Within strained cells' stresses (r²SCAN+rVV10), tetragonal SrLa2Se4 [I-42d, #122] (temperature: 600, carriers: electrons, doping: 19) is found to have a longitudinal modulus used as AMSET input of 106 GPa. Within strained cells' stresses (r²SCAN), half-Heusler TaCoSn (temperature: 300, bands: hse06, carriers: holes, doping: 19) is found to have a longitudinal modulus used as AMSET input of 307 GPa. orthorhombic LiZr2N3 [Cmcm, #63] was studied in strained cells' stresses (r²SCAN), where its longitudinal modulus used as AMSET input equals 199 GPa. Within strained cells' stresses (r²SCAN), monoclinic YScTe2Se2 [P21/c, #14] (temperature: 600, bands: hse06, carriers: electrons, doping: 19) is found to have a longitudinal modulus used as AMSET input of 74 GPa.